CrMnAsF (space group Pmmn) by r2SCAN+rVV10 -> energy of formation -1.27 eV per atom
tetragonal Pd<sub>3</sub>PtCu<sub>12</sub> (space group P4/mmm, tetragonal) by r²SCAN -> energy of formation -0.11 eV per atom
La2TaRh3As4 (space group P-4m2) by r²SCAN -> energy of formation -0.97 eV per atom
monoclinic Li<sub>2</sub>WO<sub>3</sub>(TeO<sub>3</sub>) (space group P2<sub>1</sub>/c, monoclinic) by rev-vdW-DF2 -> energy of formation -2.00 eV per atom
tetragonal La<sub>2</sub>Ni<sub>3</sub>MnSi<sub>4</sub> (space group P-4m2, tetragonal) by MS-B86bl (remark: doubtful: it includes the strain energy of another functional's geometry) -> energy of formation -0.69 eV per atom
cubic Sc<sub>6</sub>Ni<sub>7</sub>Al<sub>16</sub> (space group Fm-3m, cubic) by r²SCAN -> energy of formation -0.64 eV per atom
Cs2CuNbSe4 (space group Fddd) by B3LYP -> energy of formation -1.22 eV per atom
CeMg2Si2-type BaPd<sub>2</sub>As<sub>2</sub> by r²SCAN -> energy of formation -0.85 eV per atom